Calculated properties

Crystal & Space group & Theory & Result \\
\hline
SnZn2Zr2 & #65 & r2SCAN & cell volume 188.3 Å³; number of atoms in the cell 10 \\
Na2O7P2Zn & #136 & r2SCAN & unit cell volume (Z = 4) 610.1 Å³; volume per atom 12.71 Å³ \\
AsGa3InN3 & #156 & HSE06 & volume of the conventional unit cell (8 atoms) 120.9 Å³ \\
As4BGa4P & #44 & PBEsol & unit-cell volume (Z = 2) 403.2 Å³ \\
MgO & Fm-3m & rigid-ion Morse (force field) & unit cell volume 76.24 Å³; number of atoms in the cell 8 \\
Fe4ScSi2 & #58 & r2SCAN & unit cell volume (14 atoms) 184.5 Å³; volume per atom 13.18 Å³ \\
chalcopyrite CuGaS2 & I-42d & HSEsol & conventional cell volume (Z = 4) 292.0 Å³ \\
LiVSiO5 & P21/m & r2SCAN+U & unit cell volume (Z = 2) 180.0 Å³ \\
Cu5Hg & #189 & PET-MAD-S 1.6 (machine-learned potential) & conventional cell volume 78.73 Å³; number of formula units Z 1 \\
CsAu & Pm-3m & PBEsol & unit cell volume (Z = 1) 71.47 Å³ \\
InGa4BAs6 & Pm & r2SCAN & unit-cell volume 264.4 Å³; number of atoms in the cell 12 \\
Sr2Al7GaS14 & P1 & PBEsol & volume of the conventional unit cell 568.6 Å³; number of formula units Z 1 \\